When monoclinic In2AlP2Sb (space group #8) is calculated with PET-OMat-S (machine-learned potential), the cell volume V (Z = 2) is 326.4 Å³ and the volume per atom is 27.20 Å³.

When monoclinic RaEuAgS3 (space group #12) is calculated with r²SCAN+rVV10, the cell volume is 622.8 Å³ and the number of formula units Z is 4.

We ran DFT-PBEsol on La5As4P (space group R-3m) and found that its unit cell volume (hexagonal axes) is 844.4 Å³ and its number of formula units Z is 3.

When orthorhombic CdScInSe4 (space group #16) is calculated with DFT-PBE, the volume of the unit cell is 213.3 Å³ and the number of atoms in the cell is 7.

We ran DFT-PBEsol on Mg2HgIn2Sn (space group Pm) and found that its volume of the conventional unit cell is 279.4 Å³, its number of atoms in the cell is 12 and its volume per atom is 23.28 Å³.

When orthorhombic K3RbF8 (space group #71) is calculated with DFT-r2SCAN, the conventional cell volume is 405.8 Å³ and the number of formula units Z is 2.

When CdZn2S2Se (space group Imm2) is calculated with DFT-PBEsol, the unit cell volume (Z = 2) is 263.2 Å³ and the volume per atom is 21.93 Å³.

When triclinic C20H19F (space group #2) is calculated with r²SCAN+rVV10, the unit cell volume (Z = 2) is 682.4 Å³.

When tetragonal ScMnGe (space group #129) is calculated with DFT-PBEsol, the volume of the unit cell (Z = 2) is 96.33 Å³.

We ran rVV10 on benzene I (C6H6) and found that its unit-cell volume (48 atoms) is 446.8 Å³.

We ran DFT-PBEsol on triclinic AlGa3S6 (space group #1) and found that its unit-cell volume is 213.4 Å³ and its number of formula units Z is 1.

We ran DFT-PBEsol on orthorhombic SrAgSn (space group #44) and found that its volume of the unit cell is 313.5 Å³ and its number of formula units Z is 4.